Calculated properties

| formula | symmetry | system | theory | calculated excess of the least direct gap over the band gap, by the optimally tuned hybrid [eV] |
|---|---|---|---|---|
| zircon-type yttrium orthovanadate | - | permittivity: HSE06 | an optimally tuned hybrid (PBE-based, from HSE06's permittivity, with a spin-orbit correction) | 0.00 |
| wurtz-stannite copper zinc silicon sulfide | - | - | an optimally tuned hybrid (PBE-based, with a spin-orbit correction) | 0.00 |
| Ag2MgGeO4 | I-4, #82 | - | an optimally tuned hybrid (PBE-based, with a spin-orbit correction) | 0.22 |